Calculated properties

With r2SCAN, we obtain for HfMoP [P-62m] a hull distance of 0.0 meV/atom, a cohesive energy per atom of 6.16 eV atom⁻¹, a total density of states (TDOS) at EF of 0.33 per eV per atom, a bare electronic specific heat coefficient γ of 2.37 mJ/(mol K²), a D_calc of 10.83 g/cm^3 and a formation enthalpy with spin-orbit coupling of -1.035 eV atom⁻¹.